Calculated properties

D022-TiGa3 by DFT (r2SCAN) → electric field gradient Vzz at Ti -1.25 ×10²¹ V/m², ηQ(Ti) 0.00, Ti quadrupolar coupling magnitude 7.45 MHz, max. NQR freq. (Ti) 1.60 MHz
Na3UI2Br6 (C2/m) by r2SCAN+U → electron effective mass at 17° from [10−1] 11 m_0, conduction-band effective mass along b 27 m_0, electron effective mass at 28° from [101] 32 m_0
Ti5Mo4Zn (P4/mmm) by DFT (r2SCAN) → unscreened Drude ħω_p 5.35 eV, lowest unscreened intraband plasma energy over electric-field directions 3.55 eV, lowest bulk plasmon energy 11.34 eV, −ε′/ε″ (633 nm) 0.02, total solar absorptance of an opaque surface 35 %, fraction of daylight transmitted by a 10-nm-thick film 23 %
Ca6NbO8(100) slab (Fm-3m), Ca2NbO4-terminated, with O beneath, from the bulk band edges by DFT (r2SCAN) → surface EA 2.31 eV
MnFeGa (P6_3/mmc) by DFT (r2SCAN) → G-modulus 80 GPa, tensile modulus 203 GPa
FePt3Cu2 (Cmmm) by DFT (r2SCAN) (remark: without LO-TO splitting) → ω_max(Γ) 244 cm⁻¹
La2CuN2 (I4/mmm) by DFT (r2SCAN) → L* value 55, a* value 3, color parameter b* 1, CIELAB chroma C* 3
CdCrF6 (R-3) by r2SCAN+U → magnetization 0.22 T